With GGA-PBEsol, we obtain for orthorhombic SrCu2O3 (strontium copper oxide) (Pmmn) a longest distance from Cu to its first shell of neighbours of 1.962 Å.